Computed values

Formula  Space group  Functional  E$_{hull}$ [meV atom⁻¹]  D$_{calc}$ [g/cm³]  Spin-orbit-corrected formation energy per atom [eV per atom]
SnScFe$_2$O$_6$  P1, #1  r²SCAN+U  30  5.47  -2.266